Calculated properties

## tetragonal CuPt3Sc2Si4 (No. 115)
r²SCAN results
average net Bader charge per Sc atom: 1.66 e
average net Bader charge per Pt atom: -2.23 e
average net Bader charge per Cu atom: -0.11 e
average net Bader charge per Si atom: 0.87 e

## VNiRh6 (I4/mmm)
r²SCAN results
average net Bader charge per V atom: 1.29 e
average net Bader charge per Ni atom: -0.08 e
average net Bader charge per Rh atom: -0.20 e

## Tl2PdBr2Cl2 (Cmmm)
r²SCAN+rVV10 results
average net Bader charge per Tl atom: 0.73 e
average net Bader charge per Pd atom: 0.55 e
average net Bader charge per Br atom: -0.45 e
average net Bader charge per Cl atom: -0.55 e

## orthorhombic AlCuSc2 (No. 38)
r²SCAN results
average net Bader charge per Sc atom: 1.40 e
average net Bader charge per Cu atom: -1.83 e
average net Bader charge per Al atom: -0.97 e

## Sm3Co4Sn13 (Pm-3n)
r²SCAN results
average net Bader charge per Sm atom: 1.47 e
average net Bader charge per Co atom: -0.56 e
average net Bader charge per Sn atom: -0.17 e

## tetragonal AlPd5V (No. 123)
r²SCAN results
average net Bader charge per V atom: 1.29 e
average net Bader charge per Pd atom: -0.66 e
average net Bader charge per Al atom: 2.00 e

## monoclinic C16H12Cl4N2O2 (No. 15)
r²SCAN+rVV10 results
average net Bader charge per C atom: 0.26 e
average net Bader charge per H atom: 0.16 e
average net Bader charge per O atom: -1.22 e
average net Bader charge per N atom: -1.32 e
average net Bader charge per Cl atom: -0.26 e

## orthorhombic ScBiBa2S5 (No. 36)
r²SCAN+rVV10 results
average net Bader charge per Ba atom: 1.48 e
average net Bader charge per Bi atom: 1.27 e
average net Bader charge per Sc atom: 1.88 e
average net Bader charge per S atom: -1.22 e

## tetragonal Cu2Pd5MnCa2 (No. 127)
r²SCAN results
average net Bader charge per Ca atom: 1.38 e
average net Bader charge per Mn atom: 0.81 e
average net Bader charge per Pd atom: -0.68 e
average net Bader charge per Cu atom: -0.08 e

## tetragonal ZnCu2Ti (No. 123)
r²SCAN results
average net Bader charge per Ti atom: 1.19 e
average net Bader charge per Cu atom: -0.66 e
average net Bader charge per Zn atom: 0.13 e

## trigonal SrTlNaCl6 (No. 163)
r²SCAN+rVV10 results
average net Bader charge per Na atom: 0.89 e
average net Bader charge per Tl atom: 1.41 e
average net Bader charge per Sr atom: 1.64 e
average net Bader charge per Cl atom: -0.66 e

## orthorhombic Pd2RhFe3 (No. 65)
r²SCAN results
average net Bader charge per Fe atom: 0.62 e
average net Bader charge per Rh atom: -0.61 e
average net Bader charge per Pd atom: -0.62 e